Calculated properties

r2SCAN gives Na3In2P3O12 [C2/c, no. 15] a wavenumber of the most intense infrared band of 1012 cm-1, a maximum IR mode intensity of 1694 km/mol, a sum of IR intensities of 12114 km/mol and a highest infrared-active longitudinal optical mode frequency of 1174 cm-1. r2SCAN+rVV10 and r2SCAN predicts that GaCsS2-mC16 has a wavenumber of the most intense infrared band of 283 cm-1, a maximum IR mode intensity of 517 km/mol, a sum of IR intensities of 884 km/mol and a highest infrared-active longitudinal optical mode frequency of 381 cm-1. r2SCAN gives zinc selenite [Pbca, no. 61] a wavenumber of the most intense infrared band of 717 cm-1, a maximum IR mode intensity of 337 km/mol, a sum of IR intensities of 2593 km/mol and a highest infrared-active longitudinal optical mode frequency of 863 cm-1. r2SCAN+rVV10 and r2SCAN predicts that LaPS4 [I41/acd, no. 142] has a wavenumber of the most intense infrared band of 558 cm-1, a maximum IR mode intensity of 757 km/mol, a sum of IR intensities of 2214 km/mol and a highest infrared-active longitudinal optical mode frequency of 584 cm-1. r2SCAN+U and HSE06 gives CoZnGeO4 [P4122, no. 91] a wavenumber of the most intense infrared band of 416 cm-1, a maximum IR mode intensity of 830 km/mol, a sum of IR intensities of 4158 km/mol and a highest infrared-active longitudinal optical mode frequency of 705 cm-1. r2SCAN predicts that CaPdF6 [P-31c] has a wavenumber of the most intense infrared band of 582 cm-1, a maximum IR mode intensity of 534 km/mol, a sum of IR intensities of 2057 km/mol and a highest infrared-active longitudinal optical mode frequency of 663 cm-1. r2SCAN+U and PBEsol+U predicts that Sr2MnO4 [I4/mmm] has a wavenumber of the most intense infrared band of 313 cm-1, a maximum IR mode intensity of 4694 km/mol, a sum of IR intensities of 9473 km/mol and a highest infrared-active longitudinal optical mode frequency of 686 cm-1. r2SCAN gives Ga2Se2S [Cc, no. 9] a wavenumber of the most intense infrared band of 333 cm-1, a maximum IR mode intensity of 321 km/mol, a sum of IR intensities of 1269 km/mol and a highest infrared-active longitudinal optical mode frequency of 367 cm-1. r2SCAN+U and HSE06 gives MnLa3O6 [Cmc21, no. 36] a wavenumber of the most intense infrared band of 274 cm-1, a maximum IR mode intensity of 1014 km/mol, a sum of IR intensities of 9154 km/mol and a highest infrared-active longitudinal optical mode frequency of 656 cm-1. r2SCAN gives SrZnC2O6 [R-3, no. 148] a wavenumber of the most intense infrared band of 1411 cm-1, a maximum IR mode intensity of 6021 km/mol, a sum of IR intensities of 7484 km/mol and a highest infrared-active longitudinal optical mode frequency of 1560 cm-1. r2SCAN+rVV10 and r2SCAN gives BeMgTe2 [I-42d, no. 122] a wavenumber of the most intense infrared band of 430 cm-1, a maximum IR mode intensity of 414 km/mol, a sum of IR intensities of 1451 km/mol and a highest infrared-active longitudinal optical mode frequency of 453 cm-1. r2SCAN predicts that zinc molybdenum oxide [C2/m, no. 12] has a wavenumber of the most intense infrared band of 699 cm-1, a maximum IR mode intensity of 974 km/mol, a sum of IR intensities of 4124 km/mol and a highest infrared-active longitudinal optical mode frequency of 1012 cm-1. r2SCAN+U+rVV10 and HSE06 predicts that CdCl2-type nickel diiodide has a wavenumber of the most intense infrared band of 148 cm-1, a maximum IR mode intensity of 184 km/mol, a sum of IR intensities of 201 km/mol and a highest infrared-active longitudinal optical mode frequency of 189 cm-1. r2SCAN+rVV10 and r2SCAN predicts that SnAl2Te [I-42d, no. 122] has a wavenumber of the most intense infrared band of 279 cm-1, a maximum IR mode intensity of 297 km/mol, a sum of IR intensities of 929 km/mol and a highest infrared-active longitudinal optical mode frequency of 351 cm-1. r2SCAN+rVV10 and r2SCAN predicts that indium sulphide [Cmc21, no. 36] has a wavenumber of the most intense infrared band of 236 cm-1, a maximum IR mode intensity of 377 km/mol, a sum of IR intensities of 1805 km/mol and a highest infrared-active longitudinal optical mode frequency of 381 cm-1. r2SCAN+rVV10 and r2SCAN gives indium oxide bromide [Pmmn, no. 59] a wavenumber of the most intense infrared band of 484 cm-1, a maximum IR mode intensity of 511 km/mol, a sum of IR intensities of 1210 km/mol and a highest infrared-active longitudinal optical mode frequency of 592 cm-1.